Q: What does r²SCAN give for CuNi2Ba8 (C2/m, No. 12)?
A: The magnetization M is 0.05 μ_B/atom.

Q: What does r²SCAN give for FeNiCuGe2 (Pmma)?
A: The magnetization M is 0.00 μ_B/atom.

Q: What does r²SCAN give for CaLa2Al (P4/mmm)?
A: The imaginary part of the dielectric constant due to interband transitions at 0.5 eV is 36, the imaginary part of the dielectric constant due to interband transitions at 0.75 eV is 45, the imaginary part of the dielectric constant due to interband transitions at 1 eV is 41, the imaginary part of the dielectric constant due to interband transitions at 1.25 eV is 33, the imaginary part of the dielectric constant due to interband transitions at 1.5 eV is 29 and the imaginary part of the dielectric constant due to interband transitions at 2 eV is 15.

Task: estimate the r²SCAN result for Zr4SiN2 (Cmcm, No. 63).
Answer: B0 185 GPa

Q: What does PET-OMat-S (machine-learned potential) give for Ni4Au3 (I4/mmm)?
A: The volume per atom is 13.8 A^3/atom.

Q: What does r2SCAN+rVV10 with HSE06 band edges give for Pb on Bi's site in rhombohedral BiI3 (R-3) (in equilibrium with the phases into which the crystal would decompose)?
A: The defect formation energy at mid-gap is 0.48 eV.

Task: estimate the r2SCAN with HSE06 band edges result for N vacancy in Sr2NF (Fd-3m).
Answer: zero-phonon line (ZPL) for hole capture at q = +1 1.31 eV, lattice relaxation energy for hole capture by the +1 charge state 0.51 eV, mean phonon energy ħω for hole capture at q = +1 39 meV, lower bound on the Huang–Rhys factor S for hole capture in charge state +1 13.0, classical barrier for nonradiative hole capture in charge state +1 0.32 eV and PL peak position for radiative hole capture by the +1 charge state 0.80 eV

Task: estimate the r2SCAN+rVV10 with HSE06 band edges result for R-3m AgScO2(0001) on Pnma LaRhO3(110).
Answer: valence band discontinuity ΔEv (positive if higher in the film) -1.47 eV and conduction band discontinuity ΔEc (positive if higher in the film) -0.09 eV

Task: estimate the r2SCAN + spin-orbit coupling result for Zn2FeMn (I4/mmm, No. 139).
Answer: magnetocrystalline anisotropy coefficient 1.69 MJ/m³, magnetocrystalline energy 0.28 meV per magnetic atom, anisotropy field 3.3 T, magnetic hardness parameter √(K/(μ₀M_s²)) 1.12, theoretical maximum energy product 335 kJ/m³ and magnetization due to electron spin 1.30 T

Task: estimate the r²SCAN result for Co6TmGe6 (P6/mmm, No. 191).
Answer: (ρλ)_max (worst transport axis) 55.8 ×10⁻¹⁶ Ω m²

Q: What does r²SCAN give for Ni6Eu3Si2 (Im-3m, No. 229)?
A: The electronic DOS at the Fermi energy is 0.63 per eV per atom.

Q: What does r2SCAN+rVV10 with HSE06 band edges give for tetragonal BST50(110) [perovskite (100)]/tetragonal Cu2HgGeS4(001)?
A: The valence band discontinuity ΔEv (positive if higher in the film) is -1.59 eV and the conduction band discontinuity ΔEc (positive if higher in the film) is 0.63 eV.

Task: estimate the r2SCAN+U result for MnZnP2O7 (P-1, No. 2).
Answer: Mn quadrupolar coupling magnitude 66.6 MHz and Mn NQR frequency ν_NQR (highest line) 18.0 MHz

Q: What does HSE06 give for T-La2CuO4 (I4/mmm)?
A: The maximum magnitude of the atomic-sphere moment μ(Cu) is 0.68 μB.
When La2CuO4 (Cmce) is measured, the ordered moment is 0.5 μB (for Cu, approximate value).

Q: What does MACE-MPA-0 (machine-learned potential) give for Pd2LaSb (Fm-3m, No. 225)?
A: The enthalpy of formation is -0.82 eV/atom.

Q: What does r²SCAN give for Al2Mg4La (Cmmm, No. 65)?
A: The shear modulus of elasticity is 31.4 GPa, the Young's modulus E is 77.7 GPa, the Poisson ratio (ν) is 0.24, the theoretical density is 2.90 g/cm³, the hydrostatic bulk modulus is 49.1 GPa and the universal anisotropy factor AU is 0.94.

Q: What does r2SCAN + spin-orbit coupling give for electrons in InSe3 (P1) (remark: The undoped crystal's own electrons and holes change the coefficient by 10 μV/K or more up to 10¹⁸ per cm³ at 900 K, and the second set's often at heavier doping and lower temperature too. Those values hang on the gap, and on giving electrons and holes the same relaxation time. r2SCAN usually makes a gap too narrow. HSE06 gives these bands a gap of 1.40 eV)?
A: The thermoelectric power at 600 K and a carrier density of 1e+18 cm⁻³ is -570 μV K⁻¹, the thermoelectric power at 600 K and a carrier density of 1e+19 cm⁻³ is -373 μV K⁻¹, the thermoelectric power at 600 K and a carrier density of 1e+20 cm⁻³ is -187 μV K⁻¹ and the thermoelectric power at 600 K and a carrier density of 1e+21 cm⁻³ is -50 μV K⁻¹.

Q: What does PBEsol give for the point defect La_Yb in Hg2Yb (P6/mmm, No. 191) (site fraction 1/12)?
A: The substitutional energy is -0.17 eV.

Task: estimate the r2SCAN with HSE06 band edges result for the point defect C_P in CdAsP (I212121, No. 24) (at the allowed chemical potentials that minimize its formation energy).
Answer: formation energy at the VBM for charge state +3 3.79 eV, formation energy at the VBM for charge state +2 3.21 eV, formation energy at the VBM for charge state +1 2.85 eV and formation energy at the VBM for charge state -1 3.60 eV

Task: estimate the r²SCAN result for Zn17MnSc (R3m, No. 160).
Answer: electronic DOS at the Fermi energy 0.26 per eV per atom

Q: What does r2SCAN+rVV10 give for BiLiNa2Br6 (R3, No. 146)?
A: The effective hole mass parallel to the ab plane is 2.8 m₀ and the hole effective mass along the c axis is 35 m₀.

Task: estimate the r²SCAN result for Ga5Pd6Mn (Cmmm, No. 65).
Answer: volume per atom 14.6 A^3/atom

Q: What does HSE06 give for BePbF4 (I41/amd, No. 141)?
A: The calculated bandgap is 7.06 eV.

Q: What does r2SCAN + spin-orbit coupling give for CsYP2O7 (P21/c)?
A: The valence-band spin-splitting energy is 0.00 meV, the valence-band spin-splitting strength αv is 0.00 eV Å, the conduction-band spin splitting is 0.00 meV and the spin-splitting strength α in the conduction band is 0.00 eV Å.

Task: estimate the SCAN result for the neutral point defect O_i in RhKTe2 (R-3m, No. 166) (28-site supercell, all Δμ = 0 relative to the elemental phases) (remark: doubtful: it includes the strain energy of another functional's geometry).
Answer: ΔEf -2.10 eV

Task: estimate the PBEsol + spin-orbit coupling result for Nb3Bi (Pm-3n).
Answer: SC gap 0.052 meV, λL 110 nm, ξ 910 nm, Sommerfeld constant γ including the electron-phonon factor (1 + λ) 4.6 mJ/(K² mol of formula units), density of states at the Fermi level for both spins 0.34 per eV per atom and plasma frequency ωp 2.2 eV

Task: estimate the HSE06 result for RbAcSiO4 (P21/m).
Answer: calculated bandgap 5.77 eV

Task: estimate the r²SCAN result for CuNi (I41/amd, No. 141).
Answer: volume per atom 10.9 A^3/atom

Q: What does r2SCAN+U give for TcCrSr2O6 (R-3, No. 148)?
A: The largest atom-resolved magnetic moment is 2.27 μB, the saturation magnetic polarisation Js is 0.10 T, the absolute value of the spin polarization at EF is 100 % and the energetic preference for ferromagnetism over the lowest-lying alternative ordering is -216 meV per magnetic atom.

Q: What does r²SCAN give for Pt2Y3 (P4/mbm, No. 127)?
A: The calculated bandgap is 0.00 eV.
As measured, Pt2Y3 (R-3) has a band gap of 0 eV (a metal, no gap).

Q: What does r²SCAN give for MgRbN3O6 (R3, No. 146) (remark: without LO-TO splitting)?
A: The highest optical phonon frequency at Γ is 1414 cm-1.

Task: estimate the r2SCAN with HSE06 band edges result for V on Zn's site in La2ZnTiO6 (P21/c) (remark: further charges may be stable).
Answer: no. of unpaired electrons for defect charge +3 0.00, no. of unpaired electrons for defect charge +2 1, no. of unpaired electrons for defect charge +1 2 and no. of unpaired electrons for defect charge 0 3